crystal  space group  case  functional  remark  result  lab value
cubic boron nitride  -  -  r2SCAN  -  formation energy -1.32 eV/atom  formation enthalpy -266.1 kJ/mol (cubic (c-BN), 298 K)
La2CoSn  R3m, rhombohedral  (11-20) in-plane biaxial strain of -1.6%  r2SCAN  -  lowest optical phonon at the zone centre (negative if imaginary) 79.65 cm⁻¹  -
Ba2GeS5  Cm  -  r2SCAN+rVV10  -  hole mass (along b) 0.64 m_e; hole mass (at 10° from a) 1.1 m_e; hole mass (at 10° from the normal to the ab plane) 8.0 m_e  -
Rb2Cd5As4  Cmcm, orthorhombic  -  r2SCAN+rVV10  -  field gradient Vzz (Rb) 2.85 ×10²¹ V/m²; field gradient's asymmetry (Rb) 0.46; quadrupole coupling size (Rb) 9.21 MHz; highest NQR line (Rb) 4.76 MHz  -
AuTeO4  P21/c, monoclinic  -  r2SCAN  -  formation energy -0.59 eV/atom  -
RbAgPuSe3  Cmcm, orthorhombic  -  r2SCAN+rVV10  -  sizes of spin moments (with spin-orbit coupling, Pu) 4.07 μB  -
SrWF5  C2/c, monoclinic  -  HSEsol  doubtful: the cells may be in different spin or electronic states, so their differences needn't come from the stated change  calculated widest gap near the Fermi level 0.483 eV  -
α-VIr  Cmmm, orthorhombic  -  r2SCAN  -  elastic constant (C44) 185 GPa; elastic constant (C55) 92.9 GPa; elastic constant (C66) 125 GPa  -
BaNbO2N  P4mm, tetragonal  -  r2SCAN  -  mean Bader basin volume (Ba) 22.0 Å³; mean Bader basin volume (Nb) 10.0 Å³; mean Bader basin volume (O) 13.2 Å³; mean Bader basin volume (N) 14.9 Å³  -
CsAuBr2F  I4/mmm, tetragonal  -  HSE06  -  calculated band gap 0.43 eV  -
Ba2PdIrO6  I4/m, tetragonal  -  r2SCAN  -  electrons per atom (filled shells, Ba 5p) 5.9; band centre from the valence band top (filled shells, Ba 5p) -11.43 eV; electrons per atom (filled shells, Pd 4d) 8.5; band centre from the valence band top (filled shells, Pd 4d) -2.38 eV; electrons per atom (filled shells, Ir 5d) 6.1; band centre from the valence band top (filled shells, Ir 5d) -5.14 eV  -
Ni4RuGa5  P4/mmm, tetragonal  -  r2SCAN  -  plasma frequency 5.41 eV; rms Fermi velocity 5.65 ×10⁵ m/s; resistivity times mean free path 10.2 ×10⁻¹⁶ Ω m²; lowest plasma frequency 3.89 eV; highest plasma frequency 6.02 eV; resistivity times mean free path along best axis 8.28 ×10⁻¹⁶ Ω m²  -
Sr2MgZn6  P-3m1  -  r2SCAN  -  nearest neighbours (Zn–Zn) 2.60 Å; nearest neighbours (Mg–Zn) 2.90 Å; nearest neighbours (Sr–Zn) 3.28 Å  -
Ru5Pt  P-62m, hexagonal  (10-11) surface plane, terminated by a half-occupied layer of Ru over Ru, Ru and Pt  r2SCAN  -  work function 4.46 eV  -
NaCeMnWO6  R3m  -  r2SCAN+U  -  sizes of spin moments (with spin-orbit coupling, Ce) 0.95 μB; sizes of spin moments (with spin-orbit coupling, Mn) 4.06 μB  -
single-layer PtTe2/Al(110)  -  -  r2SCAN+rVV10  -  unrelaxed work of separation 0.842 J/m²; spacing 2.52 Å; work function of the contact 4.18 eV  -
CuAu2AlTe4  I-42m, tetragonal  -  r2SCAN+rVV10  -  states at Fermi level with spin-orbit coupling 0.51 per eV per atom  -
InGeTe3  P-31m, trigonal  -  r2SCAN+SOC  The undoped crystal's own electrons and holes change the coefficient by 10 μV/K or more up to 10¹⁸ per cm³ at 600 K and up to 10¹⁹ at 900 K, and the second set's often at heavier doping and lower temperature too. Those values, of which some even have their sign reversed, hang on the gap, and on giving electrons and holes the same relaxation time. r2SCAN usually makes a gap too narrow. HSE06 gives these bands a gap of 0.78 eV  undoped Seebeck coefficient (300 K) 196 μV/K; undoped Seebeck coefficient (600 K) -29 μV/K; undoped Seebeck coefficient (900 K) -107 μV/K  -
CaCu4P2  P42/mnm, tetragonal  -  r2SCAN  metallic, and in good metals electrons carry most of the heat  electronic thermal conductivity by Wiedemann Franz at 300 K 43 W/(m K); bulk over shear modulus 1.87; longitudinal sound speed 5.75 km/s; transverse sound speed 3.21 km/s; mean sound speed 3.58 km/s; Debye temperature 440 K; minimum lattice thermal conductivity 1.2 W/(m K)  -
Ge3Cl2Br4  P-3m1  +3.6% biaxial strain in the (0001) plane  r2SCAN+rVV10  -  volume 28.8 Å³/atom  -
single-layer α-In2Se3 (octahedral In down)/V(110)  -  -  r2SCAN+rVV10 with HSE06 band edges  the sheet didn't stay whole; this method failed a lab check: a barrier's change between two contacts, against spectra  electron barrier 0.269 eV; hole barrier 1.269 eV  -
CaAl2C2  P-3m1, trigonal  2 GPa  LDA  -  calculated smallest direct gap 1.863 eV  -
NbSiAs  P4/nmm, tetragonal  -  r2SCAN  -  interband ε2 (0.5 eV) 36; interband ε2 (0.75 eV) 24; interband ε2 (1 eV) 18; interband ε2 (1.25 eV) 15; interband ε2 (1.5 eV) 13; interband ε2 (2 eV) 17  -
norsethite barium magnesium carbonate  R-3c, rhombohedral  electron transport  r2SCAN+SOC  -  Seebeck coefficient at 600 K (doping 1e+18 per cm³) -617 μV/K; Seebeck coefficient at 600 K (doping 1e+19 per cm³) -420 μV/K; Seebeck coefficient at 600 K (doping 1e+20 per cm³) -233 μV/K; Seebeck coefficient at 600 K (doping 1e+21 per cm³) -85 μV/K  -
a-Si29.5Zr9.8O24.9N35.8  -  -  r2SCAN+rVV10  a learned potential made the glass; this method failed its lab check; its conductivities tend to be low  Allen-Feldman thermal conductivity (600 K) 1.20 W/(m K)  -
Ba2MgNiIn6  R-3m, rhombohedral  -  r2SCAN  -  absorption of a small sphere in water (400 to 700 nm) 15 μm²/μm³; absorption of a small sphere in water (700 to 1350 nm) 4.0 μm²/μm³  -
SnPtS4  P2/m  -  rVV10  -  formation energy -0.51 eV/atom  -
Na3Ca3GaP4  P63mc, hexagonal  -  r2SCAN  -  rms displacement at 298 K (Na, c) 0.167 Å; rms displacement at 298 K (Na, perpendicular to c) 0.138 Å; rms displacement at 298 K (Ca, c) 0.099 Å; rms displacement at 298 K (Ca, perpendicular to c) 0.112 Å; rms displacement at 298 K (Ga, c) 0.097 Å; rms displacement at 298 K (Ga, perpendicular to c) 0.088 Å  -
Zr4TaZn3  P4/mmm, tetragonal  -  r2SCAN  -  states at Fermi level with spin-orbit coupling 0.68 per eV per atom; cohesive energy with spin-orbit coupling 4.48 eV/atom  -
Tl2Gd3Cu5S8  Cm, monoclinic  -  r2SCAN  -  energy above hull 4 meV/atom; cohesive energy 4.49 eV/atom; density 6.46 g/cm³; formation energy with spin-orbit coupling -1.171 eV/atom  -
CoAl2S4  Fd-3m  -  r2SCAN  -  nearest neighbours (Co–S) 2.30 Å; nearest neighbours (Al–S) 2.41 Å  -
bixbyite indium(III) oxide  Ia-3, cubic  defect pair of a carbon-on-oxygen substitution and a silicon-on-indium substitution  PBE0  the host may rearrange around C_O–Si_In(+7); C_O–Si_In(+7) may not be converged; C_O(+6) may not be converged  binding energy (positive if they attract) (C_O(+6) + Si_In(+1) → C_O–Si_In(+7)) -0.20 eV  -